Simulation summary

Task: estimate the DFT-PBEsol result for orthorhombic In3NiLa4 in Pmm2.
Answer: unit-cell volume (Z = 1) 231.2 Å³

Q: What does SOGGA give for monoclinic Mg3CaH4N4 in P2?
A: The unit-cell volume (Z = 1) is 123.6 Å³.

Task: estimate the PET-OMAD-S (machine-learned potential) result for In4NSb2As in Pmm2.
Answer: unit-cell volume (8 atoms) 218.0 Å³

Q: What does DFT-PBEsol give for tetragonal NbZrCrN3 in I4mm?
A: The unit-cell volume (Z = 2) is 126.0 Å³.

Q: What does rev-vdW-DF2 give for orthorhombic MgPbSe2 in Amm2?
A: The unit-cell volume is 210.1 Å³, the number of atoms in the cell is 8 and the volume per atom is 26.27 Å³.

Task: estimate the r²SCAN+D3(BJ)-ATM result for Y2InCu3O6 in C2/m.
Answer: unit-cell volume 352.8 Å³, number of formula units Z 2 and volume per atom 14.70 Å³

Task: estimate the DFT-r2SCAN result for YSc6S8 in Fm-3m.
Answer: unit-cell volume 1144 Å³, number of atoms in the cell 60 and volume per atom 19.06 Å³

Task: estimate the r²SCAN+rVV10 result for NaMg2PBr2 in P-3m1.
Answer: unit-cell volume 134.7 Å³ and number of formula units Z 1

Task: estimate the DFT-r2SCAN result for Pt4In3Ge in I4/mmm.
Answer: unit-cell volume (16 atoms) 277.4 Å³

Task: estimate the SCAN+rVV10 result for hexagonal SiO2 in P6_322.
Answer: unit-cell volume 186.2 Å³ and number of formula units Z 4

Q: What does DFT-HSE06 give for stannite SnHgCu2Se4 in I-42m?
A: The unit-cell volume is 398.6 Å³, the number of formula units Z is 2 and the volume per atom is 24.91 Å³.

Q: What does r²SCAN+rVV10 give for CClF3 in R3m?
A: The unit-cell volume (hexagonal axes) is 236.4 Å³, the number of formula units Z is 3 and the volume per atom is 15.76 Å³.